Computed values

AgInTe2 (I-42d); HSE06; unit cell volume 546.1 Å³; number of atoms in the cell 16
Ni6Zn2C (P4/mmm, no. 123); r²SCAN; unit cell volume 95.49 Å³; number of formula units Z 1
TaGeP (P4/nmm, no. 129); r2SCAN+SOC; unit cell volume (Z = 2) 95.35 Å³; volume per atom 15.89 Å³
Fe3Co4Ge (P4/mmm, no. 123); r2SCAN+rVV10; unit cell volume (Z = 1) 91.61 Å³
Ta2MoWS8 (P1, no. 1); rVV10; unit cell volume 229.9 Å³; number of formula units Z 1
Sc5Au (C2/m, no. 12); PBEsol; unit cell volume 264.0 Å³; number of atoms in the cell 12; volume per atom 22.00 Å³
Ca5Zn3Ga3 (Amm2, no. 38); r2SCAN+rVV10; unit cell volume (Z = 2) 532.2 Å³
ZrRuBeSi (F-43m, no. 216); PBEsol; unit cell volume (16 atoms) 220.0 Å³; volume per atom 13.75 Å³
Ag8Zr (I4/mmm, no. 139); GFN1-xTB (tight binding); unit cell volume (18 atoms) 352.3 Å³
Ti3NbPd8 (Immm, no. 71); PET-MAD-S 1.6 (machine-learned potential); unit cell volume 370.5 Å³; number of formula units Z 2; volume per atom 15.44 Å³
Pt3RhCu2Al6 (I4mm); PET-OMAD-S (machine-learned potential); unit cell volume (24 atoms) 328.4 Å³
half-Heusler TaCoSn; HSE06; unit cell volume (Z = 4) 204.2 Å³; volume per atom 17.02 Å³
Ta2NO7 (P-1, no. 2); r2SCAN+rVV10; unit cell volume 486.4 Å³; number of formula units Z 4
δ-niobium mononitride; PBEsol; unit cell volume 83.86 Å³; number of atoms in the cell 8
InHOSe (P21/m); PBEsol; unit cell volume 134.4 Å³; number of formula units Z 2; volume per atom 16.80 Å³
Sn4C3Ge (P3m1, no. 156); LDA; unit cell volume 141.6 Å³; number of formula units Z 1; volume per atom 17.70 Å³
In4NP3 (Cm, no. 8); GFN1-xTB (tight binding); unit cell volume 386.6 Å³; number of atoms in the cell 16
rock-salt NbC (Fm-3m); PBE; unit cell volume (Z = 4) 90.99 Å³
Cs6OPo2 (P-3m1); r2SCAN+D3(BJ); unit cell volume (Z = 1) 393.2 Å³; volume per atom 43.69 Å³
La3Re2N7 (Cmmm, no. 65); r²SCAN; unit cell volume 336.2 Å³; number of formula units Z 2
Hg4SSeTe2 (Pm); PET-OMat-S+D3(BJ) (machine-learned potential); unit cell volume (8 atoms) 251.4 Å³
ScZrPt6 (P6_3/mmc, no. 194); r²SCAN; unit cell volume 256.8 Å³; number of formula units Z 2; volume per atom 16.05 Å³
W2N3 (P63/mmc); r2SCAN+rVV10; unit cell volume 111.3 Å³; number of formula units Z 2
NaTlCaF6 (P42nm); r²SCAN; unit cell volume (Z = 2) 278.5 Å³